| crystal | space group | theory | calculated E_gap [eV] |
|---|---|---|---|
| Ta2MoSi6 | C222, orthorhombic | DFT-LDA | 0.00 |
| ordered SnSe0.5S1.5 | Cm, monoclinic | r2SCAN+rVV10 | 1.38 |
| Y8CSe3S4 | R-3m, rhombohedral | HSE06 hybrid DFT | 0.00 |
| Ta6Fe5Ru | Cmmm | r2SCAN meta-GGA | 0.00 |
| Ca2MnTe3 | Cmcm, orthorhombic | HSE06 hybrid DFT | 2.16 |
| Y6Au5Ga | Immm, orthorhombic | r2SCAN meta-GGA | 0.00 |
| ordered Mg0.5Zn0.5Se | R3m, rhombohedral | HSE06 hybrid DFT | 2.74 |
| Sr3Fe3N5 | P-1, triclinic | HSE06 hybrid DFT | 2.11 |